First-principles data

r²SCAN gives TiPdZn₆ (P4/mmm, no. 123) a nearest neighbours (Pd–Zn) of 2.66 Å, a nearest neighbours (Zn–Zn) of 2.66 Å and a nearest neighbours (Ti–Zn) of 2.70 Å. r²SCAN gives BaIrZn₃ (Pm3̄m, no. 221) a nearest neighbours (Ir–Zn) of 2.43 Å and a nearest neighbours (Ba–Zn) of 3.44 Å. r²SCAN gives Co₂NiIr (I4̄m2, no. 119) a nearest neighbours (Co–Co) of 2.55 Å, a nearest neighbours (Co–Ir) of 2.55 Å and a nearest neighbours (Co–Ni) of 2.55 Å. r²SCAN+rVV10 predicts that AgSbBr6 (P42/m) has a nearest neighbours (Sb–Br) of 2.56 Å and a nearest neighbours (Ag–Br) of 2.75 Å. r²SCAN+rVV10 predicts that Nd₃DyS₆ (R3̄, no. 148) has a nearest neighbours (Dy–S) of 2.68 Å and a nearest neighbours (Nd–S) of 2.79 Å. r²SCAN+U gives CaVSiO5 (C2/c) a nearest neighbours (Si–O) of 1.63 Å, a nearest neighbours (V–O) of 1.81 Å and a nearest neighbours (Ca–O) of 2.32 Å. r²SCAN predicts that Rh₂PtZn₃ (P4/mmm, no. 123) has a nearest neighbours (Rh–Zn) of 2.57 Å and a nearest neighbours (Pt–Zn) of 2.64 Å. r²SCAN predicts that SrZn₂InGa (Imm2, no. 44) has a nearest neighbours (Zn–Ga) of 2.50 Å, a nearest neighbours (Zn–In) of 2.69 Å, a nearest neighbours (Zn–Zn) of 2.70 Å and a nearest neighbours (Sr–Ga) of 3.35 Å. r²SCAN+rVV10 gives Rb₃Pb₂PaSe₆ (C2/m, no. 12) a nearest neighbours (Pa–Se) of 2.80 Å, a nearest neighbours (Pb–Se) of 3.07 Å and a nearest neighbours (Rb–Se) of 3.37 Å. r²SCAN gives Gd₂FeCo₂ (Immm, no. 71) a nearest neighbours (Fe–Co) of 2.41 Å and a nearest neighbours (Gd–Co) of 2.93 Å. r²SCAN gives KYbP3O9 (P-6c2) a nearest neighbours (P–O) of 1.49 Å, a nearest neighbours (Yb–O) of 2.35 Å and a nearest neighbours (K–O) of 2.79 Å. r²SCAN predicts that Ba₂MgIn₃Ge₄ (P4̄m2, no. 115) has a nearest neighbours (In–Ge) of 2.71 Å, a nearest neighbours (Mg–Ge) of 2.83 Å and a nearest neighbours (Ba–Ge) of 3.55 Å. r²SCAN predicts that MgCu₆Ge₂ (P4/mmm, no. 123) has a nearest neighbours (Cu–Ge) of 2.38 Å, a nearest neighbours (Cu–Cu) of 2.49 Å and a nearest neighbours (Mg–Ge) of 3.06 Å. r²SCAN predicts that AgGaAl2 (R-3m) has a nearest neighbours (Ga–Al) of 2.74 Å and a nearest neighbours (Ag–Al) of 2.76 Å. r²SCAN predicts that Y₂PdSi₂ (P4/mbm, no. 127) has a nearest neighbours (Si–Si) of 2.49 Å, a nearest neighbours (Pd–Si) of 2.59 Å and a nearest neighbours (Y–Si) of 2.88 Å. r²SCAN gives MgVFe₄ (F4̄3m, no. 216) a nearest neighbours (Fe–Fe) of 2.41 Å, a nearest neighbours (Mg–Fe) of 2.84 Å and a nearest neighbours (V–Fe) of 2.84 Å.